DFT results

## MgCdSe2 (Cm, no. 8), p-type carriers
r2SCAN+SOC results
absolute Seebeck coefficient S(T = 600 K) at doping level N = 1e+18 cm⁻³: 652 μV/K
absolute Seebeck coefficient S(T = 600 K) at doping level N = 1e+19 cm⁻³: 455 μV/K
absolute Seebeck coefficient S(T = 600 K) at doping level N = 1e+20 cm⁻³: 263 μV/K
absolute Seebeck coefficient S(T = 600 K) at doping level N = 1e+21 cm⁻³: 104 μV/K

## Fr2KAmCl6 (Fm-3m, no. 225)
r2SCAN+rVV10 results
convex hull distance ΔE_hull: 12 meV/atom
mass density: 4.40 g/cc
formation energy per atom including spin-orbit coupling: -2.377 eV/atom

## Ca3RuO6 (C2/m)
PBEsol+DMFT results
largest persistent d-electron local moment in the paramagnet: 1.435 μB
max. instantaneous d moment: 2.103 μB

## CSe (Pnma, no. 62), at 0.5 GPa
HSE06+D3 results
calculated Eg: 3.87 eV

## Ti2Tc2NiPdAl2 (P-4m2, no. 115), 2 + 2 superlattice
HSE06 results
calculated Eg: 0.00 eV

## ZnInGa3 (I4mm)
r2SCAN results
absorption cross section per unit volume of a small sphere in water from 400 to 700 nm: 4.7 μm²/μm³
absorption cross section per unit volume of a small sphere in water from 700 to 1350 nm: 1.8 μm²/μm³

## LiAlPb2O6 (R3, no. 146), Cd dopant on a Li site (Cd_Li), 1 in 4
HSE06 results
calculated widest band gap in the vicinity of the Fermi level: 1.499 eV
calculated energy gap between occupied and unoccupied states: 0.000 eV

## Cr2TaO6 (P-31m, no. 162)
r2SCAN+U results
enthalpy of formation: -2.56 eV/atom

## Ba2Sr2Ca3 (R-3m, no. 166)
r2SCAN results
Sr quadrupolar coupling constant CQ (absolute value): 14.2 MHz
frequency of the uppermost Sr NQR line: 2.37 MHz

## MgTiCoIr (F-43m, no. 216)
r2SCAN results
remark: metallic, and in good metals electrons carry most of the heat
B/G: 2.05
longitudinal acoustic velocity: 5.23 km/s
transverse sound velocity: 2.84 km/s
average speed of sound: 3.17 km/s
θ_Debye: 392 K
minimum lattice thermal conductivity κ_min: 1.0 W/m·K

## BaSbF5 (Pbcm, no. 57)
r2SCAN results
mh* (Fröhlich model): 2.7 mₑ
electron effective mass in the Fröhlich model: 0.74 mₑ

## Mn3Co (P4/mmm, no. 123)
r2SCAN results
mean imaginary dielectric constant ε₂ due to interband transitions at wavelengths of 800 to 2500 nm: 19

## YIn3AlN5 (R3m, no. 160)
r2SCAN results
mass density: 5.843 g/cc
average nearest-neighbour interatomic distance: 2.092 Å
a: 3.481 Å
unit cell dimension c: 43.08 Å
mean distance d_avg of the 4 nearest atoms from the Y site: 2.211 Å

## CoRu (101) surface (Pmma, no. 51), Co termination above Ru
r2SCAN results
direction-averaged surface stress (tensile positive): 2.1 N/m

## Ca5Ag2Al (I4/mcm)
r2SCAN results
free-carrier plasma frequency: 2.56 eV
RMS Fermi velocity: 3.48 ×10⁵ m/s
product of resistivity and mean free path: 28.1 ×10⁻¹⁶ Ω m²
minimum plasma energy ħω_p: 2.51 eV
highest plasma frequency ωp in any direction: 2.65 eV
ρλ product along the best axis: 27.9 ×10⁻¹⁶ Ω m²

## Ba2TmInSe5 (010) surface (Cmc21, no. 36), Se termination above InSe
r2SCAN+rVV10 results
remark: 4f levels left out
occupied surface-state energy relative to the VBM: 0.63 eV
direction-averaged surface stress (tensile positive): 0.4 N/m

## TiVMo2O6 (R3, no. 146), +2.4% biaxial strain in the (0001) plane
LDA results
remark: doubtful
magnetization M: 0.10 Bohr magnetons per atom

## PrO(NO3) (Aem2)
r2SCAN+rVV10 results
remark: 4f levels left out
convex hull distance ΔE_hull: 37 meV/atom
mass density: 4.63 g/cc

## La3ScGe2 (Immm)
r2SCAN results
ρλ figure of merit along the worst transport axis: 44.5 ×10⁻¹⁶ Ω m²
spin polarization of the current: 27 %

## K3YV2O8 (P-3m1), holes
r2SCAN+SOC results
absolute Seebeck coefficient S(T = 300 K) at doping level N = 1e+18 cm⁻³: 769 μV/K
absolute Seebeck coefficient S(T = 300 K) at doping level N = 1e+19 cm⁻³: 570 μV/K
absolute Seebeck coefficient S(T = 300 K) at doping level N = 1e+20 cm⁻³: 372 μV/K
absolute Seebeck coefficient S(T = 300 K) at doping level N = 1e+21 cm⁻³: 176 μV/K

## YAgS2 (C2/m, no. 12)
revM06 results
calculated widest band gap in the vicinity of the Fermi level: 4.674 eV
calculated energy gap between occupied and unoccupied states: 4.674 eV

## PrWN3 (R3c, no. 161)
r2SCAN results
volume: 12.8 Å³ per atom

## C12H12Cu2N2O10 (P-1, no. 2)
r2SCAN+rVV10 results
enthalpy of formation: -0.60 eV/atom

## AlMoO3 (R3c, no. 161), temperature: 300
Boltzmann equation in r2SCAN+U results
r2SCAN+U BTE mode-averaged phonon linewidth normalized by frequency at 300 K: 1.32 %
relative contribution of phonon coherences to the lattice thermal conductivity at 300 K (BTE, r2SCAN+U): 2.44 %

## Zr6Ir5Cu (Immm, no. 71)
r2SCAN results
ρλ figure of merit along the worst transport axis: 12.8 ×10⁻¹⁶ Ω m²

## Sr2Au4SnSb3 (P-4m2)
r2SCAN+rVV10 results
imaginary part of the dielectric constant due to interband transitions at 0.5 eV: 71
imaginary part of the dielectric constant due to interband transitions at 0.75 eV: 26
imaginary part of the dielectric constant due to interband transitions at 1 eV: 15
imaginary part of the dielectric constant due to interband transitions at 1.25 eV: 16
imaginary part of the dielectric constant due to interband transitions at 1.5 eV: 12
imaginary part of the dielectric constant due to interband transitions at 2 eV: 17

## Hf3NiPd2Al3 (P-62m, no. 189)
r2SCAN results
remark: metallic, and in good metals electrons carry most of the heat
B/G: 2.00
longitudinal acoustic velocity: 5.14 km/s
transverse sound velocity: 2.82 km/s
average speed of sound: 3.14 km/s
θ_Debye: 366 K
minimum lattice thermal conductivity κ_min: 0.92 W/m·K

## Ba7Al4Si9 (Fmm2, no. 42)
r2SCAN results
elastic stiffness C11: 82.4 GPa
elastic stiffness C12: 23.8 GPa
elastic stiffness C13: 21.6 GPa
elastic stiffness C22: 97.2 GPa
elastic stiffness C23: 24.4 GPa
elastic stiffness C33: 98.1 GPa

## Ti5Se4 (I4/m, no. 87), B dopant on a Se site (B_Se), 1 in 12
r2SCAN results
a: 9.660 Å
unit cell dimension c: 3.498 Å
mean dopant–neighbour distance over the 6 closest atoms: 2.291 Å
lattice volume change on a per-atom basis: -0.364 %

## Ac4Sn3 (I-43d, no. 220), no spin
r2SCAN results
volume: 38.3 Å³ per atom

## YNb2Co9 (R-3m, no. 166)
r2SCAN results
log-log slope of magnetic moment versus volume: 1.11
bulk modulus B: 162 GPa

## C3H5N9O3 (P21, no. 4)
r2SCAN+rVV10 results
convex hull distance ΔE_hull: 467 meV/atom
cohesive energy of the solid: 4.36 eV/atom
mass density: 1.87 g/cc